Simulation summary

Within DFT (r2SCAN), tetragonal NaNb6Ge6Sb6 (No. 129) is found to have a magnetic moment of 0.00 μB/formula unit.
cubic ReNi7 (No. 225) was studied in TM, where its magnetic moment equals 2.69 μB/formula unit.